Simulation summary

optB88-vdW gives VMoC (P3m1) a density of states within about 0.2 eV of the Fermi energy of 0.495 states/eV per atom and an average Fermi velocity of 4.592 10⁵ m/s. r2SCAN predicts that Gd(SO3)F (P21/m) has an electron DOS effective mass of 32 mₑ, a N_C (300 K) of 4.6e+21 cm⁻³, a splitting between the lowest CB and the next like-spin CB of 0.00 eV, an energy separation to the opposite-spin conduction band minimum of 1.23 eV, an effective mass (holes) of 3.0 mₑ and a hole DOS effective mass of 5.8 mₑ. r2SCAN predicts that C15 LaNi2 (Fd-3m) has a net magnetic moment μ of 0.00 μ_B/atom. r2SCAN + SOC gives free carriers (electrons) in 4H-ZnSe a highest power factor normalised by the relaxation time at room temperature of 1.4 ×10¹⁰ W/(m K² s), a highest power factor normalised by the relaxation time at 600 K of 3.9 ×10¹⁰ W/(m K² s) and a highest power factor normalised by the relaxation time at 900 K of 7.0 ×10¹⁰ W/(m K² s). r2SCAN gives Ca2Mn2N3 (C2/m) a visible transmittance T_vis at a film thickness of 10 nm of 41 %, a spectral extent of optical hyperbolicity of 0.40 eV and an average interband ε₂ between 800 and 2500 nm of 7.7. r2SCAN gives a (10-10)-oriented Y2SnC surface (P63/mmc) (12.4 Å slab) a mean nearest-neighbour distance of 2.610 Å, a film thickness measured between the outermost atomic centers of 11.18 Å and a shortest interatomic distance of 2.350 Å. rVV10 gives a 2D sheet of MgAu2F8 (C2/m) (2 layers thick) a surface ionisation energy of 8.24 eV. r2SCAN predicts that Sc10Ge3Bi3 (P-62m) has a DOS at E_F of 0.76 per eV per atom. HISS gives AgIrS2 (P-3m1) a computed smallest direct gap of 2.280 eV, a hole effective mass (harmonic mean over directions) of 0.449 mₑ, a c11 of 203.0 GPa, a c12 of 80.48 GPa, a c13 of 76.90 GPa and a c33 of 121.6 GPa. SCC-DFTB+LJ (tight binding) gives C10H18 (P21/c) (external pressure of 0.5 GPa) (remark: doubtful) a hole effective mass (harmonic mean over directions) of 5.351 mₑ. r2SCAN predicts that Li2BaPaF8 (I-4) has a net magnetization of 0.068 T. r2SCAN+rVV10 predicts that melt-quenched amorphous Ti0.62Nb0.23La0.1Zr0.05O2.065 (remark: a learned potential made the glass) has a harmonic specific heat at 100 K of 0.211 kJ/(kg K), a harmonic specific heat at 150 K of 0.331 kJ/(kg K), a harmonic specific heat at 200 K of 0.425 kJ/(kg K), a harmonic specific heat at 250 K of 0.496 kJ/(kg K), a harmonic specific heat at room temperature of 0.549 kJ/(kg K) and a harmonic specific heat at 400 K of 0.617 kJ/(kg K). r2SCAN+rVV10 gives PtCoO2(0001) deposited on GeAsSe(001) a shortest interatomic distance across the interface of 2.33 Å and a dipole potential step across the interface of 0.36 eV. PBEsol predicts that a dilute Sn solute in W24Mo7Sn (Fm-3m) (remark: with the Sn on W) has a solution energy E_sol of the solute of 1.20 eV, a dopant solution energy at the solubility limit of 1.24 eV, a volume change per dopant atom of 3.5 Å³ and an E_b (solute–vacancy) of 0.72 eV. r2SCAN predicts that Zr2ZnAs (P21/m) has a 300 K resistivity of 8-nm-wide square nanowires from r2SCAN, corrected for spin-orbit interaction where applicable of 23.3 μΩ-cm, a Drude momentum relaxation time of electrons at room temperature in r2SCAN, with any spin-orbit coupling correction included of 14.2 fs, a phonon contribution to the resistivity at 77 K from Ziman's formula with the r2SCAN functional and any spin-orbit coupling (SOC) correction of 3.86 μΩ-cm, a ħω_p (r2SCAN, incl. any SOC correction) of 3.57 eV, a temperature coefficient of the phonon-limited resistivity at room temperature (r2SCAN, with any spin-orbit correction) of 0.366 % per K and a ratio of the largest to the smallest principal resistivity of 3.89. HSE06 predicts that Na2CeSbTe4 (P2/m) has a computed bandgap of 1.36 eV. SevenNet-l3i5 (machine-learned potential) predicts that Ti4AuTl3 (P4/mmm) (remark: doubtful: it relaxed to a cell whose proportions differ from the given one's by over 8%) has a B_0 of 95 GPa. r2SCAN gives MgSiO3 (C2/m) ((001) in-plane biaxial strain of +0.8%) a wavenumber of the lowest-lying optical phonon at the Brillouin zone centre (negative if imaginary) of 155.1 cm⁻¹, an orientation-averaged phonon thermal conductivity at room temperature of 27.07 W m-1 K-1 and an average κ_L at room temperature (isotopically pure) of 27.63 W m-1 K-1. Measurements on unstrained MgSiO3 (enstatite, Pbca) find a thermal conductivity of 4.5 W/(m K) (298 K, average of literature measurements, mostly 20-35 C). r2SCAN gives TaPt6Sn (P4/mmm) a density of states within about 0.2 eV of the Fermi energy of 0.482 states/eV per atom. r2SCAN shifted to the HSE06 gap gives CuZnP2O7 (C2) a long-wavelength refractive index of 1.71, a high-frequency dielectric constant of 2.93, a n(589 nm) of 1.74, a static electronic birefringence of 0.101, a double refraction for 589 nm light of 0.116 and an Abbe's number of 40. HSE06 gives CaScAu2Ga2 (P-3m1) a wavenumber of the lowest-lying optical phonon at the Brillouin zone centre (negative if imaginary) of 64.72 cm⁻¹. r2SCAN predicts that the Mössbauer hyperfine parameters of 193Ir in Ir5In6 (Immm) has a mean IS (vs. metallic Ir) of -1.45 mm/s. WC gives Fe3Co2Pt (P-3m1) a net magnetic moment μ of 2.10 μ_B/atom. r2SCAN+U predicts that Ca5Co3Si4O16 (P-1) has an electron band mass of 21.00 mₑ. r2SCAN+rVV10 gives Rb2CN2 (Immm) a net magnetic moment μ of 0.00 μ_B/atom. r2SCAN gives Ti2MnIr (P4/mmm) a mean Bader atomic volume of titanium of 9.2 Å³, a mean Bader atomic volume of manganese of 15.7 Å³ and a mean Bader atomic volume of iridium of 21.2 Å³. r2SCAN predicts that Zr6BP2 (P-62m) has an imaginary part of the interband dielectric function at 0.5 eV of 37, an imaginary part of the interband dielectric function at 0.75 eV of 31, an imaginary part of the interband dielectric function at 1 eV of 29, an imaginary part of the interband dielectric function at 1.25 eV of 33, an imaginary part of the interband dielectric function at 1.5 eV of 33 and an imaginary part of the interband dielectric function at 2 eV of 27. WC gives SrAuO2 (C2/m) (-1% [010] uniaxial strain) a V/N of 15.5 A^3/atom. HSE06 + SOC gives InGaAs (In content 31.25%)/AlPSb (Sb content 43.75%), pseudomorphic on GaAs(001) a conduction band lineup (second layer measured from the first layer) of 0.257 eV, a valence band lineup (first layer measured from the second layer) of 0.098 eV, a computed band gap E_g of the first layer of 0.878 eV and a computed band gap E_g of the second layer of 1.234 eV. r2SCAN gives NbO2F (Pc) a V/N of 14.9 A^3/atom. r2SCAN+rVV10 gives RbK2YI6 (R3) a mean Bader atomic volume of rubidium of 29.8 Å³, a mean Bader atomic volume of potassium of 23.3 Å³, a mean Bader atomic volume of yttrium of 16.0 Å³ and a mean Bader atomic volume of iodine of 58.5 Å³. r2SCAN predicts that a GaN channel with a Hf2Tm2O7 dielectric (remark: a learned potential made the glass) has a mass density of the insulator of 9.10 g/cm³ and a high-frequency dielectric constant of the insulator of 3.95.